Compound	Symmetry	Functional	Result
AlS	P63/mmc	r2SCAN+D4	cell volume 175.4 Å³; number of atoms in the cell 8; volume per atom 21.93 Å³
Ru2Cr	No. 62	r2SCAN meta-GGA	volume of the unit cell 156.2 Å³; number of atoms in the cell 12
Sr6AlGaO2	Fm-3m	r2SCAN meta-GGA	unit cell volume (40 atoms) 1089 Å³; volume per atom 27.22 Å³
antifluorite SnK2Cl6	-	DFT-LDA	unit cell volume (36 atoms) 901.2 Å³
Ga6Ti10N	No. 162	r2SCAN meta-GGA	volume of the unit cell 261.3 Å³; number of atoms in the cell 17
CaGaIO6	P-31c	r2SCAN meta-GGA	unit cell volume 226.6 Å³; number of formula units Z 2
TiV4WSi2	Pm	r2SCAN meta-GGA	unit cell volume 108.2 Å³; number of formula units Z 1
SrHfB2O6	No. 148	r2SCAN meta-GGA	conventional cell volume (hexagonal axes) 364.2 Å³; number of atoms in the cell 30; volume per atom 12.14 Å³
C22H24O4	No. 2	r2SCAN+D3(BJ)	volume of the conventional unit cell 905.6 Å³; number of formula units Z 2
Sr3PaV2O9	P1	r2SCAN+U	unit cell volume (30 atoms) 395.1 Å³
Te2As2Se	No. 166	PET-MAD-S 1.6+D3(BJ) (machine-learned potential)	unit cell volume (hexagonal axes) 399.0 Å³; number of atoms in the cell 15
MoMnO4	No. 8	HSE06 hybrid DFT	unit cell volume (Z = 4) 289.4 Å³
Ba(OH)2·H2O	Cmc21	r2SCAN+rVV10	cell volume 324.2 Å³; number of formula units Z 4
Pb2BaAs2	No. 164	DFT (PBE)	unit cell volume 170.1 Å³; number of formula units Z 1
Na4Li2CdCl8	I4/mmm	SevenNet-0+D3(BJ) (machine-learned potential)	volume of the conventional unit cell 643.7 Å³; number of formula units Z 2; volume per atom 21.46 Å³
Sn3RuY3Ge2	No. 189	r2SCAN+rVV10	unit cell volume 199.3 Å³; number of atoms in the cell 9; volume per atom 22.15 Å³
Cu2Pt3Pd7	No. 10	r2SCAN meta-GGA	unit cell volume 176.5 Å³; number of formula units Z 1
MoSSe	No. 156	PBE+D3(BJ)	unit-cell volume 221.3 Å³; number of formula units Z 4
Na5CsH4F2	No. 65	DFT (PBEsol)	unit cell volume 411.7 Å³; number of formula units Z 2
SnPt2Sc	No. 123	HISS+SOC	unit cell volume 70.21 Å³; number of formula units Z 1; volume per atom 17.55 Å³
alpha-Al2O3	No. 167	MACE-MPA-0 (machine-learned potential)	conventional cell volume (hexagonal axes) 262.1 Å³; number of formula units Z 6
olivine-type MnCaGeO4	-	r2SCAN+U	cell volume 377.2 Å³; number of formula units Z 4; volume per atom 13.47 Å³
IrSiTe	No. 14	r2SCAN meta-GGA	volume of the unit cell (12 atoms) 233.5 Å³
Al4AgPt2Ru	No. 47	DFT (PBEsol)	volume of the conventional unit cell (8 atoms) 114.3 Å³